| formula | space group | theory | remark | result |
|---|---|---|---|---|
| RuCoPdSi6 | I4mm | PBE | - | unit cell volume (18 atoms) 264.4 Å³ |
| Ta₆PdAu | Pm3̄ | r2SCAN | - | unit cell volume 139.7 Å³; number of atoms in the cell 8 |
| Na₂MgGeTe₄ | I4̄ | r2SCAN | doubtful: it relaxed to a cell whose proportions differ from the given one's by over 8% | unit cell volume 563.7 Å³; number of formula units Z 2 |
| TaNbRu₂Co₂ | Imm2 | PET-OMat-S (machine-learned potential) | - | unit cell volume 169.9 Å³; number of formula units Z 2 |
| GeWO4 | Pnna | B3LYP | - | unit cell volume 330.5 Å³; number of formula units Z 4 |
| Mn₂N (dimanganese nitride) | P3̄1m | PBEsol | - | unit cell volume 82.99 Å³; number of formula units Z 3; volume per atom 9.221 Å³ |
| Li₂Ni₂Ga₂Si | R3̄m | PBEsol | - | unit cell volume (hexagonal axes) 251.4 Å³; number of atoms in the cell 21 |
| NaSi₅Ge | Cmc2₁ | MACE-MPA-0 (machine-learned potential) | doubtful: it relaxed to a cell whose proportions differ from the given one's by over 8% | unit cell volume (28 atoms) 554.5 Å³ |
| La₂AgZn₄Al₃ | P4̄m2 | r2SCAN | - | unit cell volume (10 atoms) 202.3 Å³ |
| InGaO3 | Cmc21 | rVV10 | - | unit cell volume 258.9 Å³; number of formula units Z 4; volume per atom 12.95 Å³ |
| MgV₂Ga₄ | I4/mmm | LDA | - | unit cell volume (14 atoms) 208.5 Å³; volume per atom 14.89 Å³ |
| LiAgI2 | I-42d | r2SCAN+rVV10 | - | unit cell volume (16 atoms) 534.4 Å³ |
| Ag2HgPbS2TeSe | P1 | MACE-MPA-0 (machine-learned potential) | - | unit cell volume (Z = 1) 234.4 Å³ |
| NaScPt₂Cd₄ | P4/mmm | r2SCAN | - | unit cell volume 148.1 Å³; number of formula units Z 1; volume per atom 18.51 Å³ |
| Th₂Se₃ (thorium sesquiselenide) | Pnma | r2SCAN | - | unit cell volume (20 atoms) 529.8 Å³; volume per atom 26.49 Å³ |
| MgV₂O₄ | Imma | PBE | - | unit cell volume (Z = 4) 300.5 Å³ |
| Tl₂Au₂Se₃S | Amm2 | PBEsol | - | unit cell volume 408.5 Å³; number of formula units Z 2; volume per atom 25.53 Å³ |
| PtAu₁₅ | P6̄m2 | EAM (force field) | - | unit cell volume (Z = 1) 270.7 Å³; volume per atom 16.92 Å³ |
| VSi₄C₅ | R3m | MACE-MPA-0 (machine-learned potential) | - | unit cell volume (hexagonal axes) 323.3 Å³; number of atoms in the cell 30 |
| PdIr₆Sn₄ | P3m1 | PET-OMat-S (machine-learned potential) | - | unit cell volume 194.2 Å³; number of formula units Z 1; volume per atom 17.66 Å³ |
| Ra2MoO4 | Pnma | r2SCAN | - | unit cell volume (Z = 4) 543.5 Å³ |
| Mg₂Au | Pnma | r2SCAN | - | unit cell volume (12 atoms) 227.9 Å³; volume per atom 18.99 Å³ |
| Y₃P₂ | R3̄m | HSE06 | - | unit cell volume (hexagonal axes) 392.5 Å³; number of atoms in the cell 15 |
| Rb4SnO3 | Pbca | r2SCAN+rVV10 | - | unit cell volume (64 atoms) 1523 Å³; volume per atom 23.79 Å³ |
| Hf10CuC8S4 | P2/m | r2SCAN | - | unit cell volume (Z = 1) 325.7 Å³ |
| Ta₂V₃Cr | R3̄m | HSE06 | - | unit cell volume (hexagonal axes) 260.1 Å³; number of formula units Z 3 |
| Ta (tantalum) | Im3̄m | PBEsol | - | unit cell volume (2 atoms) 35.31 Å³ |
| Sr₂YRuO₆ (strontium yttrium ruthenate) | C2/m | SevenNet-0 (machine-learned potential) | - | unit cell volume (Z = 2) 283.3 Å³; volume per atom 14.16 Å³ |
| HfPd8 | I4/mmm | GFN1-xTB (tight binding) | - | unit cell volume (18 atoms) 299.5 Å³ |
| GeSb₂O₅ | Cmc2₁ | HSE06 | - | unit cell volume (Z = 4) 472.6 Å³; volume per atom 14.77 Å³ |
| Ca2(O2)Br3 | C2/m | r2SCAN+rVV10 | - | unit cell volume 327.7 Å³; number of formula units Z 2 |
| Li4TeO5 | P-1 | r2SCAN | - | unit cell volume (Z = 2) 182.2 Å³ |